- orthorhombic Ba3SrSi4 [Pmm2]: r2SCAN, for the best-conducting or the mean polarisation (remark: above a zero of ε1 at 0.53 eV that is too damped to count) lowest plasmon resonance energy (max-conductivity or avg. polarization) 10.86 eV
- rhombohedral Mg2PdAgGeSb [R3m]: r2SCAN+rVV10, for the best-conducting or the mean polarisation lowest plasmon resonance energy (max-conductivity or avg. polarization) 2.15 eV
- Zr3GeO [Cmcm]: r2SCAN, for the best-conducting or the mean polarisation (remark: above a zero of ε1 at 1.79 eV that is too damped to count) lowest plasmon resonance energy (max-conductivity or avg. polarization) 17.28 eV